r2SCAN+rVV10 run on sodium dihydrogen phosphate (NaH₂PO₄) (Cc) finished: total spin moment = 0.00 μB per formula unit
HSE06 run on BaAcGe₃ (barium actinium germanide) (Fmmm) finished: total spin moment = 0.00 μB per formula unit
r2SCAN run on BePO₂N (Cc) finished: total spin moment = 0.00 μB per formula unit
r2SCAN run on LiPt₂Cd intermetallic (P4/mmm) finished: total spin moment = 0.00 μB per formula unit